crystal & space group & method & remark & bulk modulus [GPa] & experimental value \\
\hline
CaY2Te4 & P2/m & r²SCAN+rVV10 & - & 37 & - \\
CdSSe$_3$Zn$_3$ & No. 8 & PET-OMat-S (machine-learned potential) & - & 55 & - \\
Cu3AsTe4 & Cm & r²SCAN+rVV10 & - & 48 & - \\
Ca$_8$Pd$_2$Sn & No. 12 & r²SCAN & - & 31 & - \\
CrTe$_4$TiV & No. 8 & r²SCAN & - & 51 & - \\
AsCrO$_6$Sr & No. 149 & r²SCAN+U & - & 116 & - \\
CoGaNi$_2$ & No. 123 & HSE & doubtful & 141 & - \\
AgEuFS & No. 129 & SevenNet-0 (machine-learned potential) & - & 64 & - \\
Co4RhS8 & C2/m & r²SCAN & - & 91 & - \\
C$_{38}$H$_{30}$S$_2$ & No. 2 & r²SCAN+rVV10 & - & 12 & - \\
GeSb$_7$Zr$_4$ & No. 6 & r²SCAN & - & 93 & - \\
Sc3CoRu2 & P4/mmm & r²SCAN & - & 130 & - \\
SbTbZr & No. 139 & r²SCAN+rVV10 & - & 87 & - \\
TiWNi6 & P-6m2 & r²SCAN & - & 242 & - \\
Ag$_4$Ca$_5$Sn & No. 123 & r²SCAN & - & 41 & - \\
Au$_6$CuNi & No. 139 & r²SCAN & - & 158 & - \\
Mn3Ti3S8 & R-3m & r²SCAN & - & 79 & - \\
S$_3$Sb$_4$SeTe$_2$ & No. 26 & r²SCAN+rVV10 & - & 30 & - \\
Co$_{12}$Eu$_2$P$_7$ & No. 174 & r²SCAN & - & 183 & - \\
Nb3WMn8 & P3m1 & r²SCAN & - & 120 & - \\
BaSe2 & C2/c & r²SCAN+rVV10 & - & 35 & - \\
MgZn2-type ScTc$_2$ & - & r²SCAN & - & 201 & - \\
Co3NiSi8 & Pm-3m & r²SCAN & - & 195 & - \\
As$_6$CuPdZr$_4$ & No. 121 & PET-OMat-S (machine-learned potential) & - & 112 & - \\
CoCuSn$_2$ & No. 164 & GGA-PBEsol & - & 115 & - \\
Pd$_7$Se$_4$ & No. 18 & r²SCAN & - & 120 & - \\
Ca$_2$O$_4$Ti & No. 61 & r²SCAN & - & 149 & - \\
Ag$_2$CuS$_4$Sn & No. 82 & r²SCAN & - & 66 & - \\
CsCl-type IrGa & Pm-3m & r²SCAN & - & 246 & - \\
OSrTeZn & No. 62 & r²SCAN & - & 52 & - \\
Ca$_6$S$_6$Se$_2$Zr & No. 225 & HISS+SOC & - & 52 & - \\
monoclinic O$_4$WZn & - & r²SCAN & - & 161 & bulk modulus 145 GPa (wolframite) \\